We ran a learned potential, harmonic, on a structure that the potential relaxed and DFT didn't on TiN (titanium mononitride) in P63/mmc and found that its first phononic band gap edge ratio from a machine-learned interatomic potential (upper/lower, 1 when there is no gap) is 1.17, its ZPE (MLIP) is 76.0 meV per atom and its MLIP vibrational entropy S_vib at 298 K is 28.6 J/(mol K). Measurements on TiN (Fm-3m) find a standard entropy of 7.24 cal/(mol K) (298 K, nonstoichiometric compound). We ran PET-OMAD-S (machine-learned potential) on CdMgSe2 in P3m1 and found that its S(298.15 K) is 156.96 J/(mol K). We ran DFT (PBEsol) on CsCl-type LaCd in Pm-3m (at 1 GPa) and found that its orientation-averaged linear thermal expansion coefficient αL(300 K) is 9.245 ×10⁻⁶ K⁻¹, its Grüneisen constant γ at 300 K is 1.016, its CP(T = 300 K) is 51.24 J/(mol K) and its S(298.15 K) is 103.68 J/(mol K). When BBeIr2Th in I4mm (element: Ir) is calculated with PBEsol, harmonic, the upper bound over lower bound of the lowest phononic bandgap from DFT-PBEsol (taken as 1 without a gap) is 1.76, the zero-point vibrational energy calculated with PBEsol is 49.1 meV per atom, the vibrational contribution to the entropy at T = 298 K from DFT-PBEsol is 137.5 J/(mol K), the average Ir vibrational frequency (PBEsol) is 141 cm-1, the Ir-sublattice mean force constant with the PBEsol functional is 267 N/m and the single-axis r.m.s. vibration amplitude of iridium at 0 K calculated with the PBEsol functional is 0.0267 angstrom. We ran a learned potential, harmonic, at constant volume, on a structure that the potential relaxed and DFT didn't on Nb2Sn in Pnma (element: Sn) and found that its constant-volume heat capacity CV at 298 K (MLIP, harmonic approximation) is 70.5 J/(mol K). We ran PBEsol, quasi-harmonic to first order, at constant pressure, with the electrons' part, if any on Ca3ErGa2 in Pmc21 and found that its constant-pressure heat capacity at 300 K calculated with PBEsol is 149.4 J/(mol K). We ran PET-OMAD-S (machine-learned potential) on Al4Ba in Fmmm and found that its orientation-averaged linear thermal expansion coefficient αL(300 K) is 16.14 ×10⁻⁶ K⁻¹, its Grüneisen constant γ at 300 K is 1.429, its CP(T = 300 K) is 117.85 J/(mol K) and its S(298.15 K) is 159.00 J/(mol K). When PPtSr in P63/mmc is calculated with PBEsol, quasi-harmonic to first order, at constant pressure, the constant-pressure heat capacity at 300 K calculated with PBEsol is 72.6 J/(mol K). When Cs2KBi in F-43m (element: K) is calculated with PBEsol, harmonic, the upper bound over lower bound of the lowest phononic bandgap from DFT-PBEsol (taken as 1 without a gap) is 1.24, the zero-point vibrational energy calculated with PBEsol is 10.3 meV per atom, the vibrational contribution to the entropy at T = 298 K from DFT-PBEsol is 246.8 J/(mol K), the isochoric heat capacity at T = 298 K from harmonic lattice dynamics (DFT-PBEsol) is 99.2 J/(mol K) and the average K vibrational frequency (PBEsol) is 85 cm-1. When LaLuIr2H4 in Amm2 (element: H) is calculated with PET-MAD, harmonic (on a structure that the potential relaxed and DFT didn't), the first phononic band gap edge ratio from a machine-learned interatomic potential (upper/lower, 1 when there is no gap) is 3.7, the ZPE (MLIP) is 117.0 meV per atom, the MLIP vibrational entropy S_vib at 298 K is 186.4 J/(mol K), the constant-volume heat capacity CV at 298 K (MLIP, harmonic approximation) is 117.6 J/(mol K), the H phonon band center (MLIP) is 1155 cm-1 and the MLIP-predicted per-axis RMS thermal displacement of H atoms at 298 K is 0.149 angstrom. We ran PET-MAD, harmonic (on a structure that the potential relaxed and DFT didn't) on CaBi2SeS3 in R3m and found that its first phononic band gap edge ratio from a machine-learned interatomic potential (upper/lower, 1 when there is no gap) is 1, its ZPE (MLIP) is 27.2 meV per atom, its MLIP vibrational entropy S_vib at 298 K is 265.3 J/(mol K) and its constant-volume heat capacity CV at 298 K (MLIP, harmonic approximation) is 165.9 J/(mol K). When LiF (lithium fluoride) in Fm-3m is calculated with DFT-LDA, the orientation-averaged linear thermal expansion coefficient αL(300 K) is 27.41 ×10⁻⁶ K⁻¹, the Grüneisen constant γ at 300 K is 1.643, the CP(T = 300 K) is 40.88 J/(mol K) and the S(298.15 K) is 32.52 J/(mol K). In experiments on LiF (Fm-3m), the linear thermal expansion coefficient is 37 10⁻⁶/K (273 to 373 K), the Grüneisen parameter is 1.58 (283 K), the heat capacity is 41.9 J/(mol K) (298.15 K) and the standard entropy is 8.6 cal/(mol K) (298 K). We ran PET-OMat, harmonic (on a structure that the potential relaxed and DFT didn't) on CeYSc2O6 in Pmn21 and found that its first phononic band gap edge ratio from a machine-learned interatomic potential (upper/lower, 1 when there is no gap) is 1, its ZPE (MLIP) is 56.3 meV per atom, its MLIP vibrational entropy S_vib at 298 K is 216 J/(mol K) and its constant-volume heat capacity CV at 298 K (MLIP, harmonic approximation) is 205 J/(mol K). We ran DFT (PBEsol) on Pb3STe2 in P-3m1 and found that its frequency of the lowest Γ-point optical mode (negative values denote imaginary frequencies) is 42.48 cm-1, its orientation-averaged linear thermal expansion coefficient αL(300 K) is 19.69 ×10⁻⁶ K⁻¹, its basal-plane linear expansion coefficient α⊥ at 300 K is 20.38 ×10⁻⁶ K⁻¹, its αc at 300 K is 18.32 ×10⁻⁶ K⁻¹, its Grüneisen constant γ at 300 K is 2.179 and its CP(T = 300 K) is 153.00 J/(mol K). When antifluorite dimagnesium plumbide (Mg2Pb) is calculated with DFT (PBEsol), the frequency of the lowest Γ-point optical mode (negative values denote imaginary frequencies) is 173.2 cm-1, the orientation-averaged linear thermal expansion coefficient αL(300 K) is 18.88 ×10⁻⁶ K⁻¹, the Grüneisen constant γ at 300 K is 1.482, the CP(T = 300 K) is 73.38 J/(mol K) and the S(298.15 K) is 114.60 J/(mol K). Experiment gives Mg2Pb (Fm-3m) a linear thermal expansion coefficient of 21.5 10⁻⁶/K (298 K), a heat capacity of 72.43 J/(mol K) (300 K) and a standard entropy of 28.5 cal/(mol K) (298 K). When InGa3Sb4 in P-4m2 is calculated with PET-OMAD-S (machine-learned potential), the frequency of the lowest Γ-point optical mode (negative values denote imaginary frequencies) is 39.15 cm-1, the orientation-averaged linear thermal expansion coefficient αL(300 K) is 6.350 ×10⁻⁶ K⁻¹, the Grüneisen constant γ at 300 K is 0.658, the CP(T = 300 K) is 192.24 J/(mol K) and the S(298.15 K) is 325.92 J/(mol K). We ran DFT (PBEsol) on YSc3Ni4Bi4 in P-43m and found that its orientation-averaged linear thermal expansion coefficient αL(300 K) is 11.13 ×10⁻⁶ K⁻¹, its Grüneisen constant γ at 300 K is 1.667, its CP(T = 300 K) is 289.1 J/(mol K) and its S(298.15 K) is 416.8 J/(mol K). We ran PET-OMAD-S (machine-learned potential) on Heusler InPd2Y and found that its frequency of the lowest Γ-point optical mode (negative values denote imaginary frequencies) is 78.30 cm-1, its orientation-averaged linear thermal expansion coefficient αL(300 K) is 16.20 ×10⁻⁶ K⁻¹, its Grüneisen constant γ at 300 K is 2.503, its CP(T = 300 K) is 100.76 J/(mol K) and its S(298.15 K) is 174.24 J/(mol K). We ran DFT (PBEsol) on AlRh2Zn in P4/mmm and found that its orientation-averaged linear thermal expansion coefficient αL(300 K) is 9.149 ×10⁻⁶ K⁻¹, its Grüneisen constant γ at 300 K is 1.965, its CP(T = 300 K) is 93.60 J/(mol K) and its S(298.15 K) is 111.96 J/(mol K). When 2H-elemental silver (Ag) is calculated with DFT (PBEsol), the frequency of the lowest Γ-point optical mode (negative values denote imaginary frequencies) is 69.74 cm-1, the orientation-averaged linear thermal expansion coefficient αL(300 K) is 16.76 ×10⁻⁶ K⁻¹, the basal-plane linear expansion coefficient α⊥ at 300 K is 15.54 ×10⁻⁶ K⁻¹, the αc at 300 K is 19.21 ×10⁻⁶ K⁻¹, the Grüneisen constant γ at 300 K is 2.449 and the CP(T = 300 K) is 25.36 J/(mol K). Experiment gives Ag (Fm-3m) a linear thermal expansion coefficient of 18.9 10⁻⁶/K (293 K), a linear thermal expansion coefficient of 19 10⁻⁶/K (at STP), a linear thermal expansion coefficient of 19.6 10⁻⁶/K (298 to 373 K) and a heat capacity of 6.01 cal/(mol K). Experiment gives Ag (fcc, Fm-3m) a Grüneisen parameter of 2.4 (298 K, from expansion, compressibility and heat capacity). We ran DFT (PBEsol) on BiLiSe2 in R-3m and found that its frequency of the lowest Γ-point optical mode (negative values denote imaginary frequencies) is 70.52 cm-1, its orientation-averaged linear thermal expansion coefficient αL(300 K) is 23.96 ×10⁻⁶ K⁻¹, its basal-plane linear expansion coefficient α⊥ at 300 K is 22.13 ×10⁻⁶ K⁻¹, its αc at 300 K is 27.62 ×10⁻⁶ K⁻¹, its Grüneisen constant γ at 300 K is 1.741 and its CP(T = 300 K) is 99.92 J/(mol K). We ran PBEsol+DMFT on the frontier bands at 600 K, paramagnetic on LiO4V2 in Fd-3m (kelvin: 600) and found that its paramagnetic gap from DMFT on the frontier bands is 0.0 eV, its mass enhancement from frontier-band DMFT is 5.4, its γ_DMFT per f.u. in the frontier-band model is 197.6 mJ/(mol K²), its long-time local moment mz (frontier-band DMFT, PM phase) is 1.3 μ_B and its instantaneous on-site magnetic moment along a single axis from dynamical mean-field theory applied to the frontier bands is 1.47 μ_B. Experiment gives LiO4V2 (spinel, Fd-3m) a Sommerfeld coefficient of 399 mJ/(mol K²) (low-temperature limit, approximate, specific heat). We ran PET-OMAD-S (machine-learned potential) on CaMg2N2 (calcium magnesium nitride) in P-3m1 and found that its S(298.15 K) is 87.80 J/(mol K). We ran DFT (PBEsol) on CsCl-type ruthenium monoaluminide (RuAl) and found that its orientation-averaged linear thermal expansion coefficient αL(300 K) is 7.913 ×10⁻⁶ K⁻¹, its Grüneisen constant γ at 300 K is 1.838, its CP(T = 300 K) is 45.88 J/(mol K) and its S(298.15 K) is 50.56 J/(mol K).